* rhombohedral antimony triiodide, structure from r2SCAN with the rVV10 vdW correction: evGW0 computed E$_{gap}$ 3.12 eV; vs lab value: band gap = 2.3 eV
* LaInO$_{3}$ (lanthanum indate) (space group No. 194), -1% axial strain in the [11$\bar{2}$0] direction: DD-PBE0 computed E$_{gap}$ 4.26 eV